Computed values

At the r2SCAN, calibrated level, Cs4FeWO8 [P21/m] shows an isomer shift of ⁵⁷Fe of -1.01 mm/s.